| compound | symmetry | case | method | remark | ΔE$_{ads}$ of O (HSE06-D4) [eV] | ΔE_O* − ΔE_S* at the HSE06-D4 level [eV] |
|---|---|---|---|---|---|---|
| SnHgCuAgTe$_4$ | #82 | (001) face | the study of adsorption in HSE06+D4 (starting from r2SCAN+rVV10's structures) | on one of two sides that nearly tie | 1.71 | 1.349 |